When Pd2RuNiGe2 [P-6m2, no. 187] is calculated with PBEsol, the cell volume V is 81.84 Å³, the number of atoms in the cell is 6 and the volume per atom is 13.64 Å³.
When Pd5PbSi [R3m, no. 160] is calculated with PBE, the unit cell volume (hexagonal axes, Z = 3) is 360.7 Å³.